Ca<sub>4</sub>GaSnN<sub>2</sub> (Amm2, no. 38)
functional: r²SCAN
shear modulus: 37.2 GPa
Young's modulus: 90.7 GPa
Poisson ratio: 0.22
density: 3.74 g/cm³
hydrostatic bulk modulus: 52.8 GPa
universal anisotropy index: 0.31